Computed values

## Mn2Rh3Ge (P63/mmc)
DFT (LDA) results
remark: not the ground state
magnetic moment per formula unit: 8.47 μB

## LaTc2Si2 (Imma)
DFT-r2SCAN results
net magnetic moment: 0.00 μB/formula unit

## Pt2HfS6 (C2/m)
r²SCAN+rVV10 results
magnetic moment: 0.00 μB/formula unit

## cobalt monoxide (P63mc)
HSEsol results
remark: not the ground state
total magnetic moment per formula unit: 3.0 μB

## C8H8Br2CoN4 (I4122)
r²SCAN+rVV10 results
total magnetic moment per formula unit: 0.00 μ_B

## GdPt2Si2 (I4/mmm)
r²SCAN+D3(BJ)-ATM results
remark: other calculations of this phase find no net moment
total spin moment: 7.20 μB per formula unit

## Ba2Hf7O16 (R-3)
DFT-HSE06 results
total magnetic moment: 0.00 μB per formula unit

## Cs2AuVS4 (Fddd)
r²SCAN+rVV10 results
net magnetic moment: 0.00 μB/formula unit

## Co3Ni (Pmmn)
DFT-r2SCAN results
magnetic moment: 6.0 μB/formula unit

## PtGaO2 (R-3m)
DFT-r2SCAN results
magnetic moment: 0.00 μB per formula unit

## scheelite-type PWO (I41/a)
r²SCAN+rVV10 results
net moment: 0.00 μB/formula unit

## Hf2TiC2 (C2/m)
DFT-r2SCAN results
magnetic moment: 0.00 μB per formula unit

## SrCuSi4O10 (P4/ncc)
r²SCAN+U results
net magnetic moment: 1.00 μB/formula unit

## Sc9ZrAl2 (P4/mmm)
DFT-r2SCAN results
magnetic moment per formula unit: 0.00 μB

## Y2Ni2Se (R-3m)
DFT-r2SCAN results
remark: the magnetic order is undecided
net magnetisation: 0.00 μB per formula unit

## TlCuFeSe2 (I-4m2)
DFT-r2SCAN results
net magnetic moment: 0.00 μB per formula unit